At the GGA-PBEsol level, ordered GeS$_{0.5}$Te$_{0.5}$ (#8) (biaxial ε$_{∥}$ = +1%, (001) plane) shows a lowest q = 0 optical phonon frequency ν$_{opt}$ (minus sign if imaginary) of 55.55 cm-1, a directionally averaged lattice thermal conductivity κ$_{L}$ at room temperature of 1.380 W m-1 K-1 and an average κ$_{L}$ at room temperature (isotopically pure) of 1.389 W m-1 K-1.
At the MACE-MPA-0 (machine-learned potential) level, Pt$_{2}$CoNi$_{9}$ (#123) shows a compression modulus of 219 GPa.
According to r2SCAN+U+rVV10, NH$_{4}$FeBr$_{3}$ (#1) has a 11 component of the elastic stiffness tensor in Voigt notation of 38.5 GPa, a 12 component of the elastic stiffness tensor in Voigt notation of 11.7 GPa, a 13 component of the elastic stiffness tensor in Voigt notation of 9.2 GPa, a 22 component of the elastic stiffness tensor in Voigt notation of 29.2 GPa, a 23 component of the elastic stiffness tensor in Voigt notation of 12.7 GPa and a 33 component of the elastic stiffness tensor in Voigt notation of 30.6 GPa.
At the PET-MAD-S 1.6+D3(BJ) (machine-learned potential) level, AlAs (Pa-3) shows a lowest q = 0 optical phonon frequency ν$_{opt}$ (minus sign if imaginary) of 95.16 cm-1.
At the r²SCAN level, Mg$_{2}$CdZn$_{2}$S$_{5}$ (#119) (at a temperature of 600 K) shows a lattice thermal conductivity of 4.2 W m-1 K-1, a monoisotopic lattice thermal conductivity of 4.2 W m-1 K-1, a lattice thermal conductivity including grain-boundary scattering (100 nm grains) of 2.7 W m-1 K-1, a thermal diffusivity of the lattice of 2.3 mm²/s, a ρc_v of 1.84 MJ/(m³ K) and a heat-capacity-weighted anharmonic phonon linewidth as a percentage of frequency of 3.3.
According to r²SCAN, α-WB (#141) has a product of resistivity and electron mean free path along the least favourable axis of 14.5 ×10⁻¹⁶ Ω m².
According to r²SCAN, Ba(BF$_{4}$)$_{2}$ (#12) has an electron Fröhlich parameter α$_{e}$ of 7.30, a hole polaron coupling constant (Froehlich alpha) of 28.4 and an average energy of the polar longitudinal-optic modes of 36 meV.
At the r2SCAN+rVV10 level, Ba$_{3}$SrLa$_{2}$Te$_{6}$ (#12) shows a density of states at the Fermi energy including spin-orbit interaction of 0.40 per eV per atom.
According to r²SCAN, BaSr2Pd2 (P4/mbm) has a Drude plasma energy ħΩ_p of 1.92 eV, an RMS Fermi velocity of 4.25 ×10⁵ m/s, a ρλ of 59.2 ×10⁻¹⁶ Ω m², a lowest plasma frequency ω$_{p}$ of 1.67 eV, a Drude plasma energy (maximum over directions) of 2.35 eV and a product of resistivity and electron mean free path along the most favourable axis of 42.4 ×10⁻¹⁶ Ω m².
At the r2SCAN+rVV10 level, C$_{10}$H$_{8}$Cl$_{2}$Cu$_{2}$N$_{2}$ (#2) shows an electron effective mass m* of 9.90 m₀.
According to r²SCAN, Hf$_{2}$FeRu (#123) has a minimum hafnium–iron bond distance d$_{min}$ of 2.76 Å and a minimum hafnium–ruthenium bond distance d$_{min}$ of 2.76 Å.
At the HSE level, Li$_{2}$U$_{3}$V$_{2}$O$_{15}$ (#141) shows a theoretical bandgap of 4.27 eV.
At the PET-OMat-S (machine-learned potential) level, ordered In$_{0.6}$Al$_{0.4}$P (#119) (biaxial ε$_{∥}$ = +2%, (001) plane) shows an energy relative to the unstrained structure of 5.578 meV per atom and an average in-plane normal stress (+ tensile, − compressive) of 1.815 GPa.
At the r2SCAN+rVV10 level, Tl$_{3}$BiSc$_{2}$Te$_{6}$ (#12) shows a density-of-states mass of conduction electrons of 0.67 m₀, a conduction band effective density of states N$_{c}$ at room temperature of 1.4e+19 per cm³, an energy offset of the second conduction band from the first of 0.28 eV, a valence-band hole effective mass of 0.23 m₀, a m*$_{DOS}$,h of 0.24 m₀ and a valence-band effective DOS at room temperature of 2.9e+18 per cm³.
According to r2SCAN+rVV10 shifted to the HSE06 gap, C$_{12}$H$_{6}$Li$_{2}$O$_{4}$ (#14) has a direct absorption onset at α = 1 μm⁻¹ of 3.29 eV, a theoretical E$_{onset}$ − E$_{g}$ of 0.02 eV, a direct absorption onset at α = 10 μm⁻¹ of 3.31 eV, a 589 nm absorption coefficient due to k-conserving transitions of 0.00 per μm and an ideal solar cell efficiency η (thickness L = 0.5 μm, direct absorption) of 2.3 %.
At the r²SCAN level, Zr5Sn3O (P63/mcm) shows a product of resistivity and electron mean free path along the least favourable axis of 35.9 ×10⁻¹⁶ Ω m².
According to SCAN, tetragonal CsAuBr₃ perovskite (I4/mmm) has a lattice parameter along the a axis of 7.770 Å and a c of 11.412 Å. Measurements on it find a = 7.759, c = 11.308 Å (tetragonal distorted perovskite, powder X-ray diffraction).
At the GGA-PBEsol level, $\mathrm{V_{Ti}}^{0}$ (site 1 of 2) in Ti$_{3}$NbRu$_{4}$ (#123) (relative to the pure elements, supercell of 32 atoms) (remark: doubtful) shows a formation energy E$_{f}$ of 3.21 eV.
According to r²SCAN, VNiP$_{2}$ (#62) has an imaginary part of the interband dielectric function at 3 eV of 16 and an imaginary part of the interband dielectric function at 5 eV of 15.
According to r2SCAN+rVV10, Tl$_{8}$HgS$_{4}$ (#166) has an ε$_{1}$ at 633 nm of 11 and an imaginary permittivity ε″ at 633 nm of 13.
At the r2SCAN and r2SCAN+rVV10 level, WO(SO4)2 (P21/c) shows a highest infrared-active longitudinal optical mode frequency of 1436 cm-1.
According to r2SCAN with HSE06 band edges, the RhGa/BAs(110) interface (remark: this method failed its lab check) has a Schottky barrier Φ$_{n}$ of 1.34 eV and a Schottky barrier Φ$_{p}$ of 0.42 eV.
According to r²SCAN, CuP$_{3}$O$_{9}$ (#9) has an E$_{hull}$ of 20 meV per atom, an E$_{coh}$ per atom of 4.97 eV per atom and a volumetric mass density of 3.26 g/cm³.
According to r2SCAN+U, Bi$_{2}$CuVO$_{7}$ (#2) has a magnetization M of 0.00 μ_B/atom.